crystal, symmetry, case, functional, remark, result, lab value
orthorhombic intermetallic NbRuCoAl, "Pmmm, #47", -, DFT (PBEsol), -, D(E) averaged from about 0.2 eV below to about 0.2 eV above EF 0.698 states/eV per atom; average Fermi velocity 3.105 10⁵ m/s; electron spin polarization in an energy window around EF 39.96 %; Hill shear modulus 85.17 GPa; Hill-averaged Young's modulus 226.1 GPa; maximum atom-resolved spin moment 0.615 Bohr magnetons, -
beta-ZrSi, -, uniaxial [100] strain of +1.5%, r²SCAN-L, -, D(E) averaged from about 0.2 eV below to about 0.2 eV above EF 0.273 states/eV per atom; average Fermi velocity 4.636 10⁵ m/s; total energy per atom referenced to zero strain 1.985 meV/atom; uniaxial stress σ (positive in tension) 2.493 GPa, -
rhombohedral intermetallic MgSn2, "R32, #155", lattice parameters set to MgIn2 values, hybrid DFT (HSE06), doubtful, D(E) averaged from about 0.2 eV below to about 0.2 eV above EF 0.445 states/eV per atom, -
rhombohedral hafnium niobium carbide (HfNbC), "R3m, #160", lattice parameters set to TiNbC values, HISS+SOC, -, D(E) averaged from about 0.2 eV below to about 0.2 eV above EF 0.480 states/eV per atom; average Fermi velocity 5.177 10⁵ m/s, -
(110)-oriented cubic intermetallic BaSrPdAg surface, "F-43m, #216", 16.2-Å-thick slab, DFT-LDA, -, D(E) averaged from about 0.2 eV below to about 0.2 eV above EF 0.670 states/eV per atom, -
orthorhombic intermetallic Hf3Fe, "Cmcm, #63", +1% (001) biaxial strain, DFT (PBEsol), -, D(E) averaged from about 0.2 eV below to about 0.2 eV above EF 1.113 states/eV per atom; total energy per atom referenced to zero strain 2.071 meV/atom; average in-plane stress (tensile positive) 1.611 GPa, -
(110)-oriented tetragonal intermetallic Sr2Ca2Mg surface, "I4/mmm, #139", 8.8-Å-thick slab, r²SCAN+SOC, doubtful, D(E) averaged from about 0.2 eV below to about 0.2 eV above EF 1.155 states/eV per atom, -
(10-10)-oriented hexagonal intermetallic TiTaAl surface, "P63/mmc, #194", 11.8-Å-thick slab, r²SCAN+rVV10, -, D(E) averaged from about 0.2 eV below to about 0.2 eV above EF 0.683 states/eV per atom, -
Cu2ZnGeSeSTe2, Cm, -, r²SCAN+D3(BJ)-ATM, -, D(E) averaged from about 0.2 eV below to about 0.2 eV above EF 0.062 states/eV per atom, -
L12-ordered Fe3Pt, -, -1.2% (110) biaxial strain, hybrid DFT (HSE06), -, D(E) averaged from about 0.2 eV below to about 0.2 eV above EF 0.310 states/eV per atom; electron spin polarization in an energy window around EF -38.02 %; maximum atom-resolved spin moment 3.347 Bohr magnetons, "unstrained Fe3Pt (ordered fcc, Pm-3m): ordered moment = 2.7 μB (for Fe)"
orthorhombic Ag2TeS, "Cmc21, #36", -, DFT (PBEsol), -, D(E) averaged from about 0.2 eV below to about 0.2 eV above EF 0.153 states/eV per atom; Hill shear modulus 12.55 GPa; Hill-averaged Young's modulus 35.07 GPa; Poisson's ratio (Hill) 0.397; longitudinal wave velocity of the polycrystalline aggregate 3.331 km/s; S-wave velocity of the polycrystalline material 1.379 km/s, -
tetragonal intermetallic BaIn2Ga2, "I4/mmm, #139", +3.6% (110) biaxial strain, OFR2, -, D(E) averaged from about 0.2 eV below to about 0.2 eV above EF 0.279 states/eV per atom; total energy per atom referenced to zero strain 18.38 meV/atom; average in-plane stress (tensile positive) 3.028 GPa, -
tetragonal BaZn2SiSn, "I4mm, #107", -, hybrid DFT (HSE06), -, D(E) averaged from about 0.2 eV below to about 0.2 eV above EF 0.182 states/eV per atom, -
hexagonal intermetallic Ti3Co2Al3, "P-62m, #189", -, vdW-DF3-opt2, -, D(E) averaged from about 0.2 eV below to about 0.2 eV above EF 0.522 states/eV per atom, -
Fe2AgGa3, P4/mmm, on the lattice of Fe2AgAl3, PBEsol+SOC, -, D(E) averaged from about 0.2 eV below to about 0.2 eV above EF 0.786 states/eV per atom; maximum atom-resolved spin moment 0.392 Bohr magnetons; largest absolute orbital contribution to an atom's magnetic moment 0.013 Bohr magnetons, -
CaTi2N3, Immm, -, DFT (PBEsol), -, D(E) averaged from about 0.2 eV below to about 0.2 eV above EF 0.366 states/eV per atom, -
LaPdInGa2, Imm2, -, DFT (r2SCAN), -, D(E) averaged from about 0.2 eV below to about 0.2 eV above EF 0.444 states/eV per atom, -
orthorhombic nickel selenide (Ni3Se2), "Cmcm, #63", -, vdW-DF3-opt2, -, D(E) averaged from about 0.2 eV below to about 0.2 eV above EF 0.821 states/eV per atom, -
tetragonal intermetallic TaTi2Al4, "I4/mmm, #139", -, TM, -, D(E) averaged from about 0.2 eV below to about 0.2 eV above EF 0.553 states/eV per atom, -
rhombohedral intermetallic YNiCuZn, "R3m, #160", -, hybrid DFT (HSE06), -, D(E) averaged from about 0.2 eV below to about 0.2 eV above EF 0.450 states/eV per atom; average Fermi velocity 6.542 10⁵ m/s, -
inverse Heusler Fe2CoSi, "F-43m, #216", -, hybrid DFT (HSE06), -, D(E) averaged from about 0.2 eV below to about 0.2 eV above EF 0.604 states/eV per atom; electron spin polarization in an energy window around EF -58.10 %; maximum atom-resolved spin moment 3.049 Bohr magnetons, -
tetragonal intermetallic Pd5ZnBi, "P4/mmm, #123", +2% (001) biaxial strain, DFT (r2SCAN), doubtful, D(E) averaged from about 0.2 eV below to about 0.2 eV above EF 0.574 states/eV per atom; total energy per atom referenced to zero strain 4.273 meV/atom, -
tetragonal intermetallic Co3Cu, "I4/mmm, #139", -, r²SCAN+SOC, -, D(E) averaged from about 0.2 eV below to about 0.2 eV above EF 0.875 states/eV per atom; maximum atom-resolved spin moment 1.973 Bohr magnetons; largest absolute orbital contribution to an atom's magnetic moment 0.082 Bohr magnetons, -
trigonal indium silver cobalt antimonide (In3Ag2Co2Sb3), "P3m1, #156", at a pressure of 2 GPa, r²SCAN+SOC, -, D(E) averaged from about 0.2 eV below to about 0.2 eV above EF 0.485 states/eV per atom, -
tetragonal nickel germanide (NiGe2), "I4/mcm, #140", -, WC, -, D(E) averaged from about 0.2 eV below to about 0.2 eV above EF 0.472 states/eV per atom, -
tetragonal intermetallic Sc2MoAl5, "I4mm, #107", -, AM05, -, D(E) averaged from about 0.2 eV below to about 0.2 eV above EF 0.480 states/eV per atom, -
CsMoSeO6, P312, -, DFT (r2SCAN), -, D(E) averaged from about 0.2 eV below to about 0.2 eV above EF 0.184 states/eV per atom, -
rhombohedral hafnium indium selenide (HfInSe2), "R-3m, #166", -, DFT (PBEsol), -, D(E) averaged from about 0.2 eV below to about 0.2 eV above EF 0.438 states/eV per atom; average Fermi velocity 6.089 10⁵ m/s, -
tetragonal intermetallic URuAl5, "P4/mmm, #123", -, DFT (r2SCAN), not the ground state, D(E) averaged from about 0.2 eV below to about 0.2 eV above EF 0.775 states/eV per atom; electron spin polarization in an energy window around EF 48.33 %; maximum atom-resolved spin moment 2.164 Bohr magnetons, -
tetragonal LaAgGe2Al, "I-4m2, #119", -, hybrid DFT (HSE06), -, D(E) averaged from about 0.2 eV below to about 0.2 eV above EF 0.281 states/eV per atom, -
trigonal intermetallic Cu2Co7Ni, "P3m1, #156", at a pressure of 20 GPa, DFT (PBEsol), -, D(E) averaged from about 0.2 eV below to about 0.2 eV above EF 0.799 states/eV per atom; electron spin polarization in an energy window around EF -58.70 %; maximum atom-resolved spin moment 1.566 Bohr magnetons, -
rhombohedral intermetallic LaCo2Al, "R-3m, #166", lattice parameters set to LaPd2Al values, AM05+SOC, -, D(E) averaged from about 0.2 eV below to about 0.2 eV above EF 1.313 states/eV per atom; maximum atom-resolved spin moment 0.913 Bohr magnetons; largest absolute orbital contribution to an atom's magnetic moment 0.057 Bohr magnetons, -